Within r2SCAN, RhScSi₂ (space group Pnma) is found to have a cell volume V (16 atoms) of 241.8 Å³.
Within r2SCAN, GeSi3C6 (space group Cm) is found to have a cell volume V of 196.0 Å³, a number of formula units Z of 2 and a volume per atom of 9.802 Å³.
Pt₂SbTe (space group R3m) was studied in r²SCAN+rVV10, where its cell volume V (hexagonal axes, Z = 3) equals 269.4 Å³.
Zn4GeSiO8 (space group I-4) was studied in MACE-MPA-0 (machine-learned potential), where its cell volume V equals 342.8 Å³ and its number of formula units Z equals 2.
CaPt3Ge2 (space group P6/mmm) was studied in r2SCAN, where its cell volume V equals 108.4 Å³, its number of atoms in the cell equals 6 and its volume per atom equals 18.07 Å³.
ordered In₀.₅Al₀.₅S (space group Cm) was studied in rVV10, where its cell volume V (16 atoms) equals 401.6 Å³.
Ag6SbPSe6 (space group R3) was studied in MACE-MPA-0 (machine-learned potential), where its cell volume V (hexagonal axes) equals 1069 Å³ and its number of atoms in the cell equals 42.
ZrNb2 (space group Cmcm) was studied in HISS, where its cell volume V equals 236.7 Å³, its number of formula units Z equals 4 and its volume per atom equals 19.72 Å³.
Within PBEsol, O₆Pb₂SnZr (space group Amm2) is found to have a cell volume V (Z = 2) of 282.9 Å³.
Mo₃Nb (space group R-3m) was studied in PBEsol, where its cell volume V (hexagonal axes) equals 189.2 Å³, its number of atoms in the cell equals 12 and its volume per atom equals 15.77 Å³.
Within PBE, C₃GeSi₄ (space group P-43m) is found to have a cell volume V (Z = 1) of 102.8 Å³.
HfZrTi2O8 (space group Pm) was studied in SevenNet-l3i5 (machine-learned potential), where its cell volume V equals 230.6 Å³ and its number of formula units Z equals 1.